{"compound": "Y2Os2CGe2", "space_group": "C2/m", "method": "MACE-MPA-0 (machine-learned potential)", "remark": "without LO-TO splitting", "maximum zone-center phonon frequency (no LO-TO splitting) [cm-1]": 874}